| Crystal | Symmetry | Method | Result |
|---|---|---|---|
| Cs2Sc2US6 | C2/m | r2SCAN+rVV10 | effective valence band density of states (300 K) 7.9e+20 cm^-3; energy offset ΔE to the next same-spin valence band 0.00 eV; splitting between the highest spin-up and highest spin-down valence states 1.38 eV |
| Gd6TcO12 | R-3 | r²SCAN | effective valence band density of states (300 K) 1e+21 cm^-3; energy offset ΔE to the next same-spin valence band 0.84 eV; splitting between the highest spin-up and highest spin-down valence states 0.92 eV |
| Cs2Ce2VSe6 | C2/m | r2SCAN+rVV10 | effective valence band density of states (300 K) 1.2e+21 cm^-3; energy offset ΔE to the next same-spin valence band 0.00 eV; splitting between the highest spin-up and highest spin-down valence states 0.83 eV |
| Cr3Sb(PO4)6 | P1 | r2SCAN+U | effective valence band density of states (300 K) 4.3e+20 cm^-3; energy offset ΔE to the next same-spin valence band 0.02 eV; splitting between the highest spin-up and highest spin-down valence states 0.48 eV |
| Eu2BiVO6 | Cmc21 | r²SCAN | effective valence band density of states (300 K) 3.3e+20 cm^-3; energy offset ΔE to the next same-spin valence band 0.00 eV |
| SrFeCr2O8 | C2/m | r2SCAN+U | effective valence band density of states (300 K) 7e+20 cm^-3; energy offset ΔE to the next same-spin valence band 1.95 eV; splitting between the highest spin-up and highest spin-down valence states 1.51 eV |
| Cs2NpI2Br4 | I4/mmm | r2SCAN+rVV10 | effective valence band density of states (300 K) 2.2e+20 cm^-3; energy offset ΔE to the next same-spin valence band 0.02 eV; splitting between the highest spin-up and highest spin-down valence states 0.22 eV |
| Re2O3(PO4)2 | Pnma | r²SCAN | effective valence band density of states (300 K) 4.2e+19 cm^-3; energy offset ΔE to the next same-spin valence band 0.00 eV; splitting between the highest spin-up and highest spin-down valence states 0.09 eV |
| Ni3V2O8 | Cmce | r2SCAN+U | effective valence band density of states (300 K) 1.3e+20 cm^-3; energy offset ΔE to the next same-spin valence band 0.01 eV; splitting between the highest spin-up and highest spin-down valence states 0.12 eV |
| Ce2(CN2)NBr | Cmmm | r²SCAN | effective valence band density of states (300 K) 3.1e+20 cm^-3; energy offset ΔE to the next same-spin valence band 0.01 eV; splitting between the highest spin-up and highest spin-down valence states 1.91 eV |
| Ag5In2F12 | C2/m | r²SCAN | effective valence band density of states (300 K) 1.1e+21 cm^-3; energy offset ΔE to the next same-spin valence band 0.05 eV; splitting between the highest spin-up and highest spin-down valence states 0.02 eV |
| CsInNpCl6 | P312 | r2SCAN+rVV10 | effective valence band density of states (300 K) 8.1e+19 cm^-3; energy offset ΔE to the next same-spin valence band 0.46 eV; splitting between the highest spin-up and highest spin-down valence states 0.21 eV |
| Gd2Ge2O7 | P1 | r²SCAN | effective valence band density of states (300 K) 7.3e+20 cm^-3; energy offset ΔE to the next same-spin valence band 0.05 eV; splitting between the highest spin-up and highest spin-down valence states 0.00 eV |
| Na3CrCl6 | P-31c | r2SCAN+U | effective valence band density of states (300 K) 1.2e+21 cm^-3; energy offset ΔE to the next same-spin valence band 0.00 eV; splitting between the highest spin-up and highest spin-down valence states 0.19 eV |
| Ag3VCl7 | Cm | r2SCAN+U+rVV10 | effective valence band density of states (300 K) 3.8e+20 cm^-3; energy offset ΔE to the next same-spin valence band 0.01 eV; splitting between the highest spin-up and highest spin-down valence states 0.04 eV |
| KNiFeF6 | P312 | r2SCAN+U | effective valence band density of states (300 K) 3.9e+21 cm^-3; energy offset ΔE to the next same-spin valence band 0.00 eV; splitting between the highest spin-up and highest spin-down valence states 0.15 eV |